Calculated properties

When cubic Sr3SnSe (space group Pm-3m, #221) is calculated with PET-OMat-S (machine-learned potential), the bulk modulus is 26 GPa.
When monoclinic Sr4AsSe2I (space group P2/m, #10) is calculated with B3LYP, the bulk modulus is 34 GPa.
We ran r2SCAN on orthorhombic CaAgIn6 (space group Cmmm, #65) and found that its bulk modulus is 44 GPa.
When monoclinic NiMn(PO4)2 (space group P2_1/m, #11) is calculated with r2SCAN+U, the bulk modulus is 83 GPa.
When trigonal Ba8Ta7O24 (space group P-3m1, #164) is calculated with r2SCAN, the bulk modulus is 147 GPa.
When hexagonal Sc4AlN3 (space group P6_3/mmc, #194) is calculated with r2SCAN+rVV10, the bulk modulus is 149 GPa.
When orthorhombic ThRu2B2 (space group Fddd, #70) is calculated with r2SCAN, the bulk modulus is 203 GPa.
When tetragonal MgCoB (space group P4/nmm, #129) is calculated with PBEsol, the bulk modulus is 108 GPa.